Simulation summary

Q: What does r2SCAN give for CoSnZr (P-62m)?
A: The Neel temperature is 357 K, the mean field temperature is 525 K, the Curie Weiss temperature is -216 K, the magnon bandwidth is 500 meV and the fastest magnon speed is 95 km/s.

Task: estimate the r2SCAN+U result for CoNbO6Ta (P42nm).
Answer: Neel temperature 0.86 K, mean field temperature 12 K and Curie Weiss temperature -8.9 K

Q: What does r2SCAN+U give for Mn2O8P2Sr (R-3)?
A: The Neel temperature is 110 K, the mean field temperature is 285 K, the Curie Weiss temperature is -292 K, the magnon bandwidth is 29 meV, the fastest magnon speed is 9.6 km/s and the slowest magnon speed is 0.44 km/s.

Task: estimate the r2SCAN+U result for F6NiPd (Fm-3m).
Answer: Neel temperature 75 K, mean field temperature 102 K, Curie Weiss temperature -125 K, magnon bandwidth 29 meV and fastest magnon speed 20 km/s
Experiment gives F6NiPd (LiSbF6 type, R-3) a Curie-Weiss temperature of 4 K.

Q: What does r2SCAN+rVV10 give for Br4I2ReTl2 (C2/m)?
A: The Neel temperature is 24 K, the mean field temperature is 45 K, the Curie Weiss temperature is -92 K, the magnon bandwidth is 12 meV, the fastest magnon speed is 9.1 km/s and the slowest magnon speed is 1.2 km/s.